First-principles data

Ga2Al2NP3 in Cm, (010) surface, 5.5 Å film | r2SCAN+SOC | surface electron affinity 4.61 eV
Sr5Pd2Ge in I4/mcm | r2SCAN meta-GGA | magnetic moment 0.05 μB per atom
wolframite-type scandium orthotantalate, interstitial Sc (Sc_{i}) | r2SCAN with HSE06 band edges | unpaired electrons (charge +3) 0.00 | unpaired electrons (charge +2) 1 | unpaired electrons (charge +1) 0.00 | unpaired electrons (charge 0) 1 | unpaired electrons (charge -1) 0.00
HgTeS3 in R3c | r2SCAN meta-GGA | density 4.98 g/cm³ | energy above competing phases 102 meV/atom | cohesive energy 2.31 eV/atom
CaIr3Ge2 in P6/mmm | r2SCAN meta-GGA | nearest neighbours (Ir–Ge) 2.49 Å | nearest neighbours (Ca–Ge) 3.25 Å
Zr4CoPd in P4/mcc | r2SCAN meta-GGA | absorption of a small sphere in water (400 to 700 nm) 15 μm²/μm³ | absorption of a small sphere in water (700 to 1350 nm) 3.8 μm²/μm³
Be2B2O5 in Cmc2_1 | r2SCAN meta-GGA | density 3.08 g/cm³ | energy above competing phases 68 meV/atom | cohesive energy 6.46 eV/atom
CoSb2-type iridium dinitride | HSE06 + spin-orbit coupling | undoped carriers of each sign (600 K) 5.1e+15 per cm³ | undoped carriers of each sign (900 K) 4.1e+17 per cm³
CoGa3 in P4_2/mnm, at 300 K | r2SCAN meta-GGA | frequency below which heat is carried (50%) 54 cm-1 | frequency below which heat is carried (90%) 221 cm-1
Ti6RhCu in I4/mmm, (100) surface plane, 10.6 Å film | r2SCAN meta-GGA | surface energy 1.98 J/m²
Pd8SiTe2 in C2/m | r2SCAN meta-GGA | states at Fermi level with spin-orbit coupling 0.34 per eV per atom
CaCo2SbN in Cmcm | r2SCAN meta-GGA | elastic constant (C44) 51.2 GPa | elastic constant (C55) 53.4 GPa | elastic constant (C66) 34.8 GPa
Ra2ZrSe4 in I4/mmm | r2SCAN+rVV10 shifted to the HSE06 gap | calculated onset above band gap 0.16 eV | onset of direct absorption at 10 per μm 2.26 eV | direct absorption at 589 nm 6.1 per μm | efficiency of an ideal solar cell 0.5 μm thick by direct absorption 24.6 %
FeRuIrGe in F-43m, (331) surface | r2SCAN meta-GGA | surface energy 1.92 J/m²
NbWMo2 in Fm-3m | r2SCAN meta-GGA | states at Fermi level with spin-orbit coupling 0.49 per eV per atom
Ca3Ir(CN)3 in P63/m | r2SCAN meta-GGA | electron density of states mass 0.78 m_e | effective density of conduction states at 300 K 1.7e+19 per cm³ | distance to the next conduction band 0.95 eV | hole mass 3.2 m_e | hole density of states mass 11 m_e | effective density of valence states at 300 K 9.3e+20 per cm³